DFT results

Compound & Symmetry & measured & Theory & Result \\
\hline
Hf-Ti-Ni compound HfTiNi & Ima2 & - & r²SCAN & density 9.74 g cm⁻³; cohesive energy per atom 5.53 eV per atom; DOS(E_F) 0.683 per eV per atom \\
cesium indium oxide (Cs₃InO₃) & C2/m & - & r²SCAN & density 5.26 g cm⁻³; decomposition energy (negative if stable) 8 meV per atom; cohesive energy per atom 3.37 eV per atom \\
In4Sn & P21/m & - & r2SCAN+rVV10 & density 7.20 g cm⁻³; cohesive energy per atom 2.80 eV per atom; DOS(E_F) 0.433 per eV per atom \\
lithium magnesium iron fluoride (LiMgFeF₆) & P-31c & - & r²SCAN & density 3.59 g cm⁻³; cohesive energy per atom 4.61 eV per atom \\
Au3InSb2 & Cmcm & - & r2SCAN+rVV10 & density 11.46 g cm⁻³; decomposition energy (negative if stable) 36 meV per atom; cohesive energy per atom 3.36 eV per atom; DOS(E_F) 0.33 per eV per atom \\
Ti-Co-Cu compound Ti₂CoCu & P4/mmm & - & r²SCAN & density 6.52 g cm⁻³; decomposition energy (negative if stable) 51 meV per atom; cohesive energy per atom 4.72 eV per atom; DOS(E_F) 0.51 per eV per atom \\
Pm₂GeBr₂ & R-3m & - & vdW-DF3-opt2 & density 5.75 g cm⁻³; decomposition energy (negative if stable) -50 meV per atom \\
rubidium niobium chloride (Rb₂NbCl₆) & I4/mmm & - & r²SCAN & density 3.05 g cm⁻³; decomposition energy (negative if stable) -50 meV per atom; cohesive energy per atom 3.69 eV per atom \\
TlSrI3 & Pnma & - & r2SCAN+rVV10 & density 5.56 g cm⁻³; decomposition energy (negative if stable) -1 meV per atom; cohesive energy per atom 3.20 eV per atom \\
K2LiLuCl6 & Fm-3m & - & r2SCAN+rVV10 & density 3.06 g cm⁻³; decomposition energy (negative if stable) 22 meV per atom; cohesive energy per atom 4.01 eV per atom \\
potassium silver arsenide (KAg₂As) & I4/mmm & - & r²SCAN & density 4.78 g cm⁻³; decomposition energy (negative if stable) 61 meV per atom \\
radium barium gold arsenide (Ra₄Ba₂Au₃As₃) & I4/mmm & - & r2SCAN+rVV10 & density 8.46 g cm⁻³; decomposition energy (negative if stable) 13 meV per atom; cohesive energy per atom 3.70 eV per atom \\
Mn₂NaPN₄ & I-42m & - & r²SCAN & density 4.34 g cm⁻³; decomposition energy (negative if stable) 103 meV per atom; cohesive energy per atom 4.35 eV per atom \\
ordered W₀.₂₅Mo₀.₇₅Se₂ & P6₃/mmc & - & r2SCAN+rVV10 & density 7.39 g cm⁻³; decomposition energy (negative if stable) -1 meV per atom; cohesive energy per atom 4.72 eV per atom \\
rubidium manganese fluoride (Rb₃Mn₄F₁₂) & Im-3m & - & r²SCAN & density 4.11 g cm⁻³; decomposition energy (negative if stable) 7 meV per atom; cohesive energy per atom 4.34 eV per atom; DOS(E_F) 0.16 per eV per atom \\
sodium thallium telluride (Na₄Tl₁₅Te₂₀) & I4 & - & r2SCAN+rVV10 & density 7.45 g cm⁻³; decomposition energy (negative if stable) 66 meV per atom; cohesive energy per atom 2.64 eV per atom; DOS(E_F) 0.25 per eV per atom \\
U4Zn7Ge6 & Im-3m & - & GGA-PBE & density 9.69 g cm⁻³; cohesive energy per atom 3.36 eV per atom; DOS(E_F) 0.91 per eV per atom \\
NaPbAs & P63mc & - & r²SCAN & density 5.55 g cm⁻³; decomposition energy (negative if stable) 34 meV per atom; cohesive energy per atom 2.61 eV per atom \\
thorium thallium antimonide (Th₂TlSb) & R-3m & - & LDA & density 10.62 g cm⁻³; DOS(E_F) 0.39 per eV per atom \\
Na-Fe-Al compound NaFe₄Al₈ & I4/mmm & - & r²SCAN & density 4.03 g cm⁻³; cohesive energy per atom 3.92 eV per atom; DOS(E_F) 0.445 per eV per atom \\
zinc fluoride (Zn₃F₇) & I-4m2 & - & r2SCAN+rVV10 & density 4.18 g cm⁻³; decomposition energy (negative if stable) 67 meV per atom; cohesive energy per atom 3.42 eV per atom; DOS(E_F) 0.28 per eV per atom \\
orthorhombic BaBr₂ & Pnma & density = 4.781 g/cm³ (C23), cohesive energy = 4.04 eV per atom (heats of formation) & r2SCAN+rVV10 & density 4.90 g cm⁻³; decomposition energy (negative if stable) -834 meV per atom; cohesive energy per atom 4.29 eV per atom \\
indium iodide (InI₃) & R-3 & InI3 (P21/c): cohesive energy = 2.06 eV per atom (heats of formation); InI3 (monoclinic, P21/c): density = 4.69 g/cm³ (298 K) & r2SCAN+rVV10 & density 5.28 g cm⁻³; decomposition energy (negative if stable) -131 meV per atom; cohesive energy per atom 2.37 eV per atom \\
Li3AuS2 & Ibam & - & r²SCAN & density 4.56 g cm⁻³; decomposition energy (negative if stable) -6 meV per atom; cohesive energy per atom 3.52 eV per atom \\
half-Heusler FeTaSb & - & - & r²SCAN & density 11.52 g cm⁻³; decomposition energy (negative if stable) -55 meV per atom; cohesive energy per atom 5.24 eV per atom \\
BaPbAu4S4 & C2 & - & optB86b-vdW & density 8.20 g cm⁻³; decomposition energy (negative if stable) 20 meV per atom \\
ordered In₀.₅Al₀.₅BN₂ & P3m1 & - & rev-vdW-DF2 & density 4.936 g cm⁻³; average nearest-neighbour interatomic distance 1.741 Å; lattice parameter a 2.907 Å; lattice constant c 10.09 Å; mean distance d_avg of the 3 nearest atoms from the In site 2.025 Å \\
potassium osmium arsenide (K₂OsAs₂) & Ibam & - & r²SCAN & density 4.76 g cm⁻³; cohesive energy per atom 3.46 eV per atom; DOS(E_F) 0.517 per eV per atom \\
yttrium vanadium oxide (YVO₄) & I4₁/amd & density = 4.23 g/cm³ (zircon, single crystal) & r²SCAN & density 4.24 g cm⁻³; decomposition energy (negative if stable) -200 meV per atom; cohesive energy per atom 6.65 eV per atom \\
Ca-Pt compound CaPt & Pnma & - & r²SCAN & density 8.56 g cm⁻³; decomposition energy (negative if stable) 35 meV per atom; cohesive energy per atom 4.82 eV per atom; DOS(E_F) 0.03 per eV per atom \\
Sc2AlIn5 & I4/mmm & - & GGA-PBEsol & density 6.771 g cm⁻³; average nearest-neighbour interatomic distance 3.105 Å; lattice parameter a 6.209 Å; lattice constant c 8.789 Å; mean bond length at the Al site for 12-fold coordination 3.106 Å; mean bond length at the In site for 12-fold coordination 3.106 Å \\
La-Mg-Cu-Cd compound La₄Mg₂CuCd & P4/mmm & - & r²SCAN & density 5.53 g cm⁻³; decomposition energy (negative if stable) 24 meV per atom; cohesive energy per atom 3.19 eV per atom; DOS(E_F) 0.92 per eV per atom \\